DFT (r2SCAN) predicts that Sc3CSe (No. 63) has an elastic shear modulus of 66.6 GPa, a tensile modulus of 163 GPa, a Poisson ratio (ν) of 0.22, a ρ of 4.35 g cm⁻³, a bulk modulus of 94.3 GPa and a universal anisotropy index A^U of 0.79. r2SCAN+rVV10 predicts that YPS4 (P-1) has a formation energy relative to the convex hull of 15 meV/atom, an energy of cohesion of 4.59 eV atom⁻¹ and a ρ of 2.91 g cm⁻³. DFT (r2SCAN) gives RhIr2Pt (P4mm) an Ir–Ir nearest-neighbor distance of 2.67 Å, a NN Rh–Ir separation of 2.69 Å and a Pt–Pt nearest-neighbor distance of 2.72 Å. diffusion Monte Carlo on cohesion (with LDA's fixed nodes, against r2SCAN) predicts that Cs3SbH2 (No. 2) has a diffusion Monte Carlo correction to the cohesive energy of 0.10 eV atom⁻¹.